We ran PBEsol+DMFT on L12 TiAl3 [Pm-3m] (-0.5% biaxial strain in the (001) plane) and found that its Sommerfeld coefficient is 5.812 mJ/(mol K²).
We ran PBEsol+DMFT on NbS [P-6m2, #187] and found that its Sommerfeld coefficient is 3.698 mJ/(mol K²).
We ran r²SCAN on ZrTiZn4 [F-43m, #216] and found that its hull distance is 0.0 meV/atom, its atomisation energy per atom is 3.05 eV/atom, its density of states at the Fermi level is 0.37 per eV per atom, its bare electronic specific heat coefficient γ is 5.22 mJ/(mol K²) and its density is 7.07 g/cc.
When TiV3SSe7 [Pm] (on the lattice of TiMo3SSe7) is calculated with PBEsol+DMFT, the Sommerfeld coefficient is 55.86 mJ/(mol K²).
We ran r²SCAN+rVV10 on SnC2O4 [C2/c] and found that its 50 K vibrational entropy is 17.5 J/(mol K), its 100 K vibrational entropy is 46.9 J/(mol K), its 200 K vibrational entropy is 96.6 J/(mol K), its 298 K vibrational entropy is 136.5 J/(mol K), its 600 K vibrational entropy is 224.0 J/(mol K) and its 1000 K vibrational entropy is 301.0 J/(mol K).
We ran r²SCAN on Hf2Ni2Cu2InAl [P-4m2, #115] and found that its hull distance is 17 meV/atom, its atomisation energy per atom is 4.90 eV/atom, its density of states at the Fermi level is 0.39 per eV per atom, its bare electronic specific heat coefficient γ is 7.44 mJ/(mol K²), its density is 10.4 g/cc and its formation enthalpy with spin-orbit coupling is -0.427 eV/atom.
We ran PBEsol+DMFT on FeIr4 [C2/m, #12] ((001) plane strained biaxially by -3%) and found that its Sommerfeld coefficient is 19.660 mJ/(mol K²).
We ran PBEsol+DMFT at 600 K with a fixed double counting on Ti3InN [Pm-3m, #221] and found that its percentage of magnetic-ion-derived states at the poorer edge of the DMFT gap Eg, reported as 0 if Eg is zero or set by a wide band is 0.00 % and its electronic heat capacity coefficient by DMFT is 14.75 mJ/(mol K²).
When a (110)-oriented surface of MgNbCo2 [Fm-3m, #225] (thickness t = 10.6 Å) is calculated with PBEsol+DMFT, the Sommerfeld coefficient is 10.576 mJ/(mol K²).
We ran r²SCAN on Ca5Ga2Si [I4/mcm, #140] and found that its hull distance is 46 meV/atom, its atomisation energy per atom is 3.04 eV/atom, its density of states at the Fermi level is 0.63 per eV per atom, its bare electronic specific heat coefficient γ is 11.92 mJ/(mol K²) and its density is 2.71 g/cc.
When La2PtGa5 [Cmcm] is calculated with r²SCAN, the hull distance is 88 meV/atom, the atomisation energy per atom is 4.26 eV/atom, the density of states at the Fermi level is 0.31 per eV per atom, the bare electronic specific heat coefficient γ is 5.76 mJ/(mol K²), the density is 7.94 g/cc and the formation enthalpy with spin-orbit coupling is -0.790 eV/atom.
When Mo2Se3S [P3m1, #156] is calculated with r²SCAN+rVV10, the volume V at T = 300 K is 20.12 Å³/atom, the density at 300 K is 6.34 g/cc, the static bulk modulus is 39 GPa, the bulk modulus at 0 K is 38 GPa, the bulk modulus at 300 K is 36 GPa and the Cp(300 K) is 135.0 J/(mol K).